DFT results

Formula; Space group; Method; Energy difference ΔE with respect to the Cm arrangement having 39% dissimilar-atom pairs [meV atom⁻¹]
Cd₃SeTe₂; #8; Stillinger-Weber (force field); -3.423